First-principles data

compound, space group, functional, remark, result
La3Pd4In7, C2/m, r2SCAN, -, unit cell volume (Z = 2) 651.6 Å³
MoSSe, P6_3mc, GFN1-xTB (tight binding), doubtful: it relaxed to a cell whose proportions differ from the given one's by over 8%, volume of the conventional unit cell (Z = 2) 113.4 Å³
Rb2Ca2PAs, P4mm, PET-OMat-S (machine-learned potential), -, volume of the conventional unit cell (6 atoms) 207.9 Å³; volume per atom 34.65 Å³
SnSiO4, P6_3, r2SCAN-L, -, volume of the unit cell (12 atoms) 227.2 Å³; volume per atom 18.93 Å³
PbSnO2, P4mm, rev-vdW-DF2, -, volume of the unit cell (4 atoms) 75.89 Å³; volume per atom 18.97 Å³
InAl3As3Sb, Cm, PBEsol, -, cell volume (16 atoms) 408.0 Å³
samarium sesquitelluride (Sm2Te3), Pnma, LDA, -, unit cell volume 595.2 Å³; number of atoms in the cell 20
Sc2MoN, P4/mmm, r2SCAN, -, unit cell volume 242.2 Å³; number of formula units Z 4; volume per atom 15.14 Å³
Fe4Ni3, R3m, r2SCAN, -, "volume of the conventional unit cell (hexagonal axes, Z = 3) 238.9 Å³"
HfTiO4, P21/c, r2SCAN, -, unit-cell volume 256.6 Å³; number of atoms in the cell 24
K2PtAs2, Cmmm, optB86b-vdW, -, unit-cell volume 271.9 Å³; number of atoms in the cell 10
BiAsTe3, R3m, optB86b-vdW, -, unit cell volume (hexagonal axes) 468.6 Å³; number of atoms in the cell 15
MgHgZnS3, Imm2, r2SCAN, -, unit cell volume (12 atoms) 271.3 Å³
CdRhNiHg, F-43m, MACE-MPA-0 (machine-learned potential), -, cell volume (Z = 4) 263.0 Å³
Cs3Nb2Cl9, P63/mmc, r2SCAN+rVV10, -, unit cell volume (Z = 2) 809.5 Å³; volume per atom 28.91 Å³
NiAlSi, P4/nmm, r2SCAN, -, unit cell volume 82.80 Å³; number of atoms in the cell 6
K2CuNpO6, I4/m, r2SCAN+U, -, conventional cell volume (20 atoms) 282.8 Å³; volume per atom 14.14 Å³
Ba2AlRuO6, Fm-3m, r2SCAN, -, volume of the unit cell (Z = 4) 492.4 Å³
Hf3Te2, I4/mmm, r2SCAN+rVV10, -, unit cell volume (Z = 2) 247.6 Å³
ZnMoF6, R-3, PBEsol, -, "unit cell volume (hexagonal axes, Z = 3) 325.9 Å³; volume per atom 13.58 Å³"
beta-indium(II) selenide, -, PBE+D3(BJ), -, unit-cell volume 233.9 Å³; number of atoms in the cell 8
Ca2ScPt7P3, I-4m2, r2SCAN, -, unit cell volume (Z = 2) 443.0 Å³
Li2CeCmMo4O16, P-4, r2SCAN+U, -, unit cell volume (24 atoms) 312.2 Å³
AsSBr, P-1, optB88-vdW, -, volume of the conventional unit cell 153.5 Å³; number of atoms in the cell 6
RuGa2, Fddd, SCAN, -, unit cell volume (Z = 8) 331.4 Å³
Hf2N2Se, P-3m1, r2SCAN, -, unit-cell volume (5 atoms) 74.87 Å³
MnRh2, Pnma, r2SCAN, -, volume of the conventional unit cell 164.5 Å³; number of atoms in the cell 12; volume per atom 13.71 Å³
vanadium(IV) oxide (VO2), P6_3/m, r2SCAN+U, -, unit cell volume 363.8 Å³; number of atoms in the cell 18; volume per atom 20.21 Å³
monoclinic Gd2MoO6, -, r2SCAN+U+rVV10, -, unit cell volume (Z = 8) 938.9 Å³
CsRbNiF5, Imm2, PBEsol, -, unit cell volume 317.8 Å³; number of formula units Z 2
YScIrNi, F-43m, LDA, -, unit cell volume 270.8 Å³; number of formula units Z 4
ScNbO4, Cmc21, r2SCAN, -, volume of the conventional unit cell (24 atoms) 304.2 Å³